First-principles data

## CuScOSe (P4/nmm)
DFT (r2SCAN) results
Bader volume averaged over Cu sites: 12.4 Å3
Bader volume averaged over Sc sites: 9.6 Å3
Bader volume averaged over O sites: 11.6 Å3
Bader volume averaged over Se sites: 25.3 Å3